Computed values

1. tetragonal Pd5CdP (space group P4/mmm): DFT-r2SCAN ε′(633 nm) -4.8, imaginary part of the dielectric function at 633 nm 22
2. cubic Ti2MoZn (space group Fm-3m): DFT-r2SCAN ε′(633 nm) -7.7, imaginary part of the dielectric function at 633 nm 22